Computed values

We ran HSE06 hybrid DFT on NdCoH6 in R-3m, no. 166 (remark: 4f levels left out) and found that its theoretical bandgap energy is 2.73 eV.